{"formula": "PbCdSn2Se4", "sg": "C2/m, no. 12", "xc": "PET-OMat-S (machine-learned potential)", "conventional cell volume (16 atoms) [Å³]": 439.4}
{"formula": "TiW2", "sg": "I4/mmm, no. 139", "xc": "r2SCAN+rVV10", "unit cell volume (6 atoms) [Å³]": 94.77}
{"formula": "Mn2FeSbO6", "sg": "R3, no. 146", "xc": "r2SCAN+U", "unit cell volume (hexagonal axes, Z = 3) [Å³]": 342.0, "volume per atom [Å³]": 11.40}
{"formula": "IrRhZnAl", "sg": "P-43m, no. 215", "xc": "r2SCAN", "conventional cell volume [Å³]": 213.2, "number of atoms in the cell": 16, "volume per atom [Å³]": 13.33}
{"formula": "CdTi2C", "sg": "R-3m", "xc": "PET-OMAD-S (machine-learned potential)", "conventional cell volume (hexagonal axes, 12 atoms) [Å³]": 174.1, "volume per atom [Å³]": 14.51}
{"formula": "Ba2Cu2Cd2S5", "sg": "C2/m", "xc": "PBEsol", "cell volume (Z = 2) [Å³]": 486.3}
{"formula": "Y2PdNiAl4", "sg": "Amm2", "xc": "r2SCAN", "volume of the conventional unit cell (Z = 2) [Å³]": 295.3}
{"formula": "GdV2O4", "sg": "Fddd, no. 70", "xc": "r2SCAN+U", "cell volume V [Å³]": 644.6, "number of atoms in the cell": 56, "volume per atom [Å³]": 11.51}
{"formula": "InGaSe2", "sg": "R3m, no. 160", "xc": "r2SCAN+D3(BJ)", "unit cell volume (hexagonal axes) [Å³]": 322.1, "number of formula units Z": 3}
{"formula": "Mg2Cd6TeSSe6", "sg": "P1, no. 1", "xc": "PBEsol", "unit cell volume (16 atoms) [Å³]": 447.5, "volume per atom [Å³]": 27.97}
{"formula": "antiperovskite Ti3TlC", "xc": "PBEsol", "unit-cell volume [Å³]": 74.54, "number of atoms in the cell": 5}
{"formula": "TiNi2Al3", "sg": "P4/mmm, no. 123", "xc": "r2SCAN", "cell volume V (6 atoms) [Å³]": 78.90}
{"formula": "La2PN", "sg": "P4/mmm", "xc": "PW91", "cell volume V (Z = 1) [Å³]": 94.26}
{"formula": "Ag3Ge2", "sg": "Pmma, no. 51", "xc": "r2SCAN", "unit cell volume (Z = 8) [Å³]": 786.0, "volume per atom [Å³]": 19.65}
{"formula": "Li4SrBi2", "sg": "R-3m, no. 166", "xc": "LDA", "unit cell volume (hexagonal axes, Z = 3) [Å³]": 481.1}
{"formula": "Ba2PbTi3O9", "sg": "P3m1, no. 156", "xc": "PBE", "conventional cell volume [Å³]": 199.6, "number of atoms in the cell": 15, "volume per atom [Å³]": 13.31}